DFT results

r²SCAN, harmonic predicts that monoclinic double perovskite Sr₂ScNbO₆ has a band-edge frequency ratio f_upper/f_lower of the first phononic bandgap calculated with r2SCAN (1 if no gap exists) of 1.08, a ZPVE (r²SCAN) of 58.5 meV/atom and an entropy of lattice vibrations at 298 K at the r2SCAN level of 222 J/(mol K). r²SCAN, harmonic gives Sc₄GeTe₃ [Cmmm] a band-edge frequency ratio f_upper/f_lower of the first phononic bandgap calculated with r2SCAN (1 if no gap exists) of 1, a ZPVE (r²SCAN) of 27.6 meV/atom and an entropy of lattice vibrations at 298 K at the r2SCAN level of 289.6 J/(mol K). r²SCAN, harmonic gives Hf₅As₄ [P6₃/mcm] a band-edge frequency ratio f_upper/f_lower of the first phononic bandgap calculated with r2SCAN (1 if no gap exists) of 1, a ZPVE (r²SCAN) of 25.8 meV/atom and an entropy of lattice vibrations at 298 K at the r2SCAN level of 342.0 J/(mol K). r²SCAN, harmonic predicts that Sc₃AlB [Pm3̄m] has a band-edge frequency ratio f_upper/f_lower of the first phononic bandgap calculated with r2SCAN (1 if no gap exists) of 1.07, a ZPVE (r²SCAN) of 43.6 meV/atom and an entropy of lattice vibrations at 298 K at the r2SCAN level of 137.5 J/(mol K). r²SCAN+rVV10, harmonic gives Ba₂TeO₅ [Pnma] (element: Te) a band-edge frequency ratio f_upper/f_lower of the first phononic bandgap calculated with r2SCAN (1 if no gap exists) of 1.12, a ZPVE (r²SCAN) of 56.9 meV/atom, an entropy of lattice vibrations at 298 K at the r2SCAN level of 197.6 J/(mol K), an average vibrational frequency of Te (r2SCAN) of 248 1/cm, a r²SCAN average force constant of tellurium of 704 N/m and a 1D u_rms(Te) at 0 K (r2SCAN) of 0.029 Å. r²SCAN, harmonic gives Ti9Ru15Ge8 [F-43m] a band-edge frequency ratio f_upper/f_lower of the first phononic bandgap calculated with r2SCAN (1 if no gap exists) of 1, a ZPVE (r²SCAN) of 38.2 meV/atom and an entropy of lattice vibrations at 298 K at the r2SCAN level of 877 J/(mol K). r²SCAN, harmonic gives ZnHf2Zr3Ta2O16 [P1] (element: Zn) a band-edge frequency ratio f_upper/f_lower of the first phononic bandgap calculated with r2SCAN (1 if no gap exists) of 1, a ZPVE (r²SCAN) of 69.1 meV/atom, an entropy of lattice vibrations at 298 K at the r2SCAN level of 437 J/(mol K), an average vibrational frequency of Zn (r2SCAN) of 156 1/cm, a r²SCAN average force constant of zinc of 119 N/m and a 1D u_rms(Zn) at 0 K (r2SCAN) of 0.0446 Å. r²SCAN, harmonic predicts that CaCoC [P4₂/mmc] has a band-edge frequency ratio f_upper/f_lower of the first phononic bandgap calculated with r2SCAN (1 if no gap exists) of 1.03, a ZPVE (r²SCAN) of 57.9 meV/atom, an entropy of lattice vibrations at 298 K at the r2SCAN level of 69.6 J/(mol K) and a harmonic ρc_v(298 K) from r2SCAN of 2.054 MJ/(m³·K). r²SCAN, harmonic gives MgB₉N [R3̄m] (element: Mg) a band-edge frequency ratio f_upper/f_lower of the first phononic bandgap calculated with r2SCAN (1 if no gap exists) of 1.09, a ZPVE (r²SCAN) of 128.7 meV/atom, an entropy of lattice vibrations at 298 K at the r2SCAN level of 80 J/(mol K), an average vibrational frequency of Mg (r2SCAN) of 208 1/cm, a r²SCAN average force constant of magnesium of 76 N/m and a 1D u_rms(Mg) at 0 K (r2SCAN) of 0.0624 Å. r²SCAN+rVV10, harmonic predicts that BaBe₂N₂ [I4/mcm] has a band-edge frequency ratio f_upper/f_lower of the first phononic bandgap calculated with r2SCAN (1 if no gap exists) of 1.03, a ZPVE (r²SCAN) of 90.6 meV/atom and an entropy of lattice vibrations at 298 K at the r2SCAN level of 84.0 J/(mol K). r²SCAN, harmonic gives ScCrC₂ [P6₃/mmc] a band-edge frequency ratio f_upper/f_lower of the first phononic bandgap calculated with r2SCAN (1 if no gap exists) of 1.15, a ZPVE (r²SCAN) of 77.8 meV/atom and an entropy of lattice vibrations at 298 K at the r2SCAN level of 60.4 J/(mol K). r²SCAN+rVV10, harmonic gives In2SnS [I-42d] a band-edge frequency ratio f_upper/f_lower of the first phononic bandgap calculated with r2SCAN (1 if no gap exists) of 1.04, a ZPVE (r²SCAN) of 25.4 meV/atom and an entropy of lattice vibrations at 298 K at the r2SCAN level of 164.8 J/(mol K). r²SCAN+rVV10, harmonic gives La₄N₃F [Cmmm] a band-edge frequency ratio f_upper/f_lower of the first phononic bandgap calculated with r2SCAN (1 if no gap exists) of 1, a ZPVE (r²SCAN) of 37.6 meV/atom and an entropy of lattice vibrations at 298 K at the r2SCAN level of 237.6 J/(mol K). In the lab, SrBr2 (P4/n) shows a standard entropy of 141.4 J/(mol K) (298.15 K). r²SCAN, harmonic gives fluorite-type SrBr₂ a band-edge frequency ratio f_upper/f_lower of the first phononic bandgap calculated with r2SCAN (1 if no gap exists) of 1, a ZPVE (r²SCAN) of 17.2 meV/atom and an entropy of lattice vibrations at 298 K at the r2SCAN level of 141.3 J/(mol K). r²SCAN, harmonic predicts that Fe₇Ni₂ [P3̄m1] has a band-edge frequency ratio f_upper/f_lower of the first phononic bandgap calculated with r2SCAN (1 if no gap exists) of 1, a ZPVE (r²SCAN) of 40.4 meV/atom and an entropy of lattice vibrations at 298 K at the r2SCAN level of 234.0 J/(mol K). r²SCAN, harmonic gives Nb4O5 [Cmmm] a band-edge frequency ratio f_upper/f_lower of the first phononic bandgap calculated with r2SCAN (1 if no gap exists) of 1.11, a ZPVE (r²SCAN) of 62.9 meV/atom and an entropy of lattice vibrations at 298 K at the r2SCAN level of 169.2 J/(mol K).